We ran LDA on hexagonal close-packed La and found that its unit cell volume (2 atoms) is 70.61 Å³.
We ran PBEsol on Ag4Sn3Se8 in R-3m and found that its unit cell volume (hexagonal axes, 45 atoms) is 1089 Å³.
When Al1 Ga5 Sb6 in P3m1 is calculated with PBEsol, the unit cell volume (12 atoms) is 344.1 Å³.
When Li1 Te2 Y1 in P-3m1 is calculated with SG4, the unit cell volume is 107.9 Å³ and the number of formula units Z is 1.
We ran PET-MAD-S 1.6 (machine-learned potential) on Cd2Hg8SeS3Te6 in Pm and found that its unit cell volume is 638.9 Å³ and its number of atoms in the cell is 20.
We ran SCAN on Zr2CS MAX phase and found that its unit cell volume is 123.6 Å³ and its number of atoms in the cell is 8.
We ran PBE on Co1 Ni1 Ru1 Si6 in P3m1 and found that its unit cell volume is 124.0 Å³, its number of formula units Z is 1 and its volume per atom is 13.78 Å³.
When Heusler TiRu2Al in Fm-3m is calculated with r2SCAN, the unit cell volume (Z = 4) is 223.0 Å³.
We ran r2SCAN+rVV10 on ilmenite NaSbO3 in R-3 and found that its unit cell volume (hexagonal axes, Z = 6) is 383.1 Å³ and its volume per atom is 12.77 Å³.
When Cd1 Mg1 Te4 Zn2 in I-4 is calculated with r2SCAN, the unit cell volume is 502.7 Å³ and the number of formula units Z is 2.
We ran PBEsol on Ag3 P1 Y1 in P4mm and found that its unit cell volume (Z = 1) is 94.73 Å³.
We ran r2SCAN+rVV10 on C14H15NO4 in P-1 and found that its unit cell volume is 568.5 Å³ and its number of atoms in the cell is 68.